Computed values

Calculations on SiGe9 in I-4m2 with HSE06 hybrid DFT yield a calculated smallest valence-to-conduction band gap at the same k-point of 0.976 eV. With r2SCAN meta-GGA, we obtain for CrMnFe6 in R-3m a 400–700 nm absorption cross section per volume of a sphere in water in the small-particle limit of 12 μm²/μm³ and a 700–1350 nm absorption cross section per volume of a sphere in water in the small-particle limit of 4.0 μm²/μm³. With r²SCAN-L, we obtain for Au2GeSe3 in Imm2 a DOS within ~0.2 eV of EF of 0.288 states/eV per atom. With r²SCAN+U shifted to the HSE06 gap, we obtain for LiBaCeO3 in Cmcm a calculated excess of the optical onset over the energy gap of 0.66 eV, a direct absorption edge (α = 10 μm⁻¹) of 6.30 eV, an optical absorption coefficient for vertical transitions at a wavelength of 589 nm of 0.91 per μm and an ideal solar conversion efficiency of a 0.5 micron thick PV cell without phonon-assisted absorption of 14.8 %. With r2SCAN meta-GGA, we obtain for Pd3CuZn4 in P4/mmm a bulk modulus K of 153 GPa. With HSE06 hybrid DFT, we obtain for Tl2MgVF6 in Fm-3m a size of the largest magnetic moment inside any vanadium atomic sphere of 2.31 μ_B. With HSE06 hybrid DFT, we obtain for CrVO3 in P1 a size of the largest magnetic moment inside any chromium atomic sphere of 2.45 μ_B and a size of the largest magnetic moment inside any vanadium atomic sphere of 1.52 μ_B. Calculations on pyrite-type MgTe2 with r²SCAN+rVV10 yield an average on-site IFC (Mg) of 60 N/m and an average on-site IFC (Te) of 96 N/m. With r2SCAN meta-GGA, we obtain for Ag3ZnAl6 in P-3m1 a bulk resistivity times mean free path along the axis where the product is largest of 13.3 ×10⁻¹⁶ Ω m². Calculations on a random alloy of Bi1.25Fe0.75S3 in Pnma with r²SCAN+rVV10 (remark: The cell didn't keep the structure that is given, since its atoms moved up to 1.2 Å from their sites and it was strained by 20%, so its values are those of a distorted form) yield an average volume per atom of 24.8 Å³/atom. With r²SCAN+U, we obtain for Mg14MnFeO16 in P4/mmm a density of states effective mass for electrons of 16 m_e, an effective DOS Nc (T = 300 K) of 1.6e+21 cm^-3, an energy offset of the next same-spin conduction band of 0.00 eV, a mh of 3.0 m_e, a valence-band density-of-states effective mass of 3.3 m_e and an effective DOS Nv (T = 300 K) of 1.5e+20 cm^-3. Calculations on the (101) surface plane of kesterite Cu2CdSnS4 with r2SCAN meta-GGA yield a surface energy σ of 0.47 J m⁻².